DFT results

indium(III) phosphide; BLYP; volume of the conventional unit cell (Z = 4) 223.9 Å³; volume per atom 27.99 Å³
orthorhombic tin germanide SnGe$_7$ [Pmm2]; GFN1-xTB (tight binding); unit cell volume 403.6 Å³; number of formula units Z 2
LiAgGa2Te4 [I-42m]; BEEF-vdW; cell volume 505.2 Å³; number of atoms in the cell 16
half-Heusler YbPtSb; HSE06; volume of the unit cell (12 atoms) 290.0 Å³
La8Ag2Al [C2/m]; r2SCAN; cell volume V 703.8 Å³; number of formula units Z 2
orthorhombic LaMgPd$_2$Hg intermetallic [F222]; r2SCAN; unit cell volume 432.4 Å³; number of atoms in the cell 20
orthorhombic cesium nickel aluminum silicide Cs$_2$NiAl$_4$Si$_2$ [Ccce]; r2SCAN+rVV10; unit cell volume 849.6 Å³; number of formula units Z 4
hexagonal caesium bromide [P6$_3$/mmc]; r2SCAN; unit-cell volume 195.2 Å³; number of formula units Z 2; volume per atom 48.81 Å³
orthorhombic Cs$_2$TeS$_2$ [Imm2]; r2SCAN; unit cell volume (Z = 2) 369.8 Å³; volume per atom 36.98 Å³
trigonal cesium potassium platinum carbide CsKPtC$_2$ [P3m1]; PET-MAD-S 1.6 (machine-learned potential); unit cell volume 132.5 Å³; number of atoms in the cell 5
monoclinic cobalt copper indium antimonide CoCuInSb [P2/m]; PBEsol; unit cell volume (8 atoms) 137.9 Å³
monoclinic yttrium iodide YI$_4$ [C2/m]; r2SCAN+rVV10; volume of the unit cell (20 atoms) 995.6 Å³
Ti2SnO6 [P-31m]; rigid-ion Morse (force field); cell volume V (Z = 1) 98.43 Å³
Ga$_{10}$Co$_2$HfSr [Pmmm, no. 47]; PBE; volume of the conventional unit cell (14 atoms) 246.2 Å³; volume per atom 17.58 Å³
monoclinic CaSnAs$_2$O$_8$ [C2/m]; HSE06; unit cell volume 331.4 Å³; number of atoms in the cell 24
tetragonal YCd$_4$SbSO$_3$ [P4mm]; PBE; cell volume 201.3 Å³; number of formula units Z 1
AuCu3-type lanthanum tristannide; SCAN; unit cell volume (Z = 1) 109.5 Å³
rhombohedral yttrium indium oxide Y$_3$InO$_6$ [R3]; PBEsol; unit cell volume (hexagonal axes) 417.4 Å³; number of atoms in the cell 30
orthorhombic Ti$_3$Mn$_2$Al$_3$ intermetallic [Immm]; r2SCAN; cell volume V (16 atoms) 245.1 Å³; volume per atom 15.32 Å³
tetragonal rhenium chromium iron silicide Re$_8$CrFeSi$_6$ [I$\bar{4}$2m]; PBEsol; unit-cell volume 416.6 Å³; number of atoms in the cell 32
orthorhombic Ru$_2$RhAg intermetallic [Pmmm]; LDA; unit cell volume 55.61 Å³; number of atoms in the cell 4
quartz-type germanium oxide; PET-OMAD-S (machine-learned potential); unit cell volume (Z = 3) 122.4 Å³
tetragonal YFeCd$_5$ intermetallic [P4/mmm]; PBEsol (remark: not the ground state); unit cell volume (7 atoms) 150.1 Å³
Co3RhO6 [R3]; r2SCAN; unit-cell volume (hexagonal axes) 268.5 Å³; number of formula units Z 3
hexagonal indium gallium telluride InGaTe$_2$ [P6$_3$mc]; vdW-DF-cx; volume of the conventional unit cell (8 atoms) 260.0 Å³
tetragonal TaAu$_6$Al intermetallic [P4/mmm]; AM05; unit cell volume (Z = 1) 135.2 Å³
L10-ordered PtFe; MACE-MPA-0 (machine-learned potential) (remark: not the ground state); cell volume V 28.16 Å³; number of formula units Z 1
beta-acetonitrile (C2H3N) [Cmc21]; PET-OMat-S+D3(BJ) (machine-learned potential); unit cell volume 233.3 Å³; number of formula units Z 4
hexagonal manganese rhodium phosphide MnRhP [P$\bar{6}$2m]; r2SCAN; unit cell volume 120.2 Å³; number of formula units Z 3
monoclinic potassium copper nickel oxide K$_2$Cu$_2$NiO$_4$ [C2/m]; r2SCAN; conventional cell volume 279.0 Å³; number of atoms in the cell 18; volume per atom 15.50 Å³
tetragonal LaZrPd$_2$ intermetallic [P4/mmm]; r2SCAN+SOC; volume of the unit cell (Z = 1) 86.18 Å³; volume per atom 21.55 Å³
monoclinic Li$_5$Zn$_2$Al intermetallic [P2$_1$/m]; PBE; unit cell volume 251.2 Å³; number of atoms in the cell 16; volume per atom 15.70 Å³